Calculated properties

Q: What does DFT-r2SCAN give for the (211) surface of CuAl2-type Ta2Ni in I4/mcm (ending in Ni over Ta)?
A: The work function is 4.45 eV.

Q: What does r2SCAN+rVV10 give for C12H12BrPS in P-1?
A: The mean Bader charge (C) is -0.20 e, the mean Bader charge (H) is 0.06 e, the mean Bader charge (P) is 2.68 e, the mean Bader charge (S) is -1.03 e and the mean Bader charge (Br) is -0.04 e.

Task: estimate the DFT-HSE06 result for monoclinic Cu2S4SiZn in Pc (+0.75% biaxial strain in the (001) plane).
Answer: calculated band gap 3.04 eV
When unstrained Cu2S4SiZn (orthorhombic, wurtzite-derived, Pmn21) is measured, the band gap is 2.94 eV.

Q: What does DFT-r2SCAN give for K2CuCo2(SH)S3 in Aem2?
A: The largest altermagnetic splitting is 0.19 eV, the mean altermagnetic splitting is 0.049 eV and the lead of the best altermagnetic order over the best other is 0.9 meV per magnetic atom.